Calculated properties

DFT-PBEsol gives Mg$_2$LiKAs$_2$ (No. 99) a lowest ω$_{opt}$(Γ) (< 0 if imaginary) of 31.75 cm⁻¹.
DFT-r2SCAN predicts that RuO$_2$H (No. 31) has a maximum atomic magnetic moment μ$_{max}$ of 0.63 Bohr magnetons, a μ$_{0M}$ of 0.35 T, an abs(P(E$_F$)) of 100 % and an energetic preference for ferromagnetism over the lowest-lying alternative ordering of 23 meV per magnetic atom.
DFT-PBEsol gives a neutral P-on-Pd antisite (11-fold site) in ScPd7P2 (I4/mmm) (30-atom cell, from the pure elements) a formation energy E$_f$ of 1.64 eV.
r²SCAN+U ΔSCF, scaled to measurement predicts that GdKO$_2$ (No. 166) has an estimated lowest 4f→5d absorption energy of Ce³⁺ of 2.33 eV.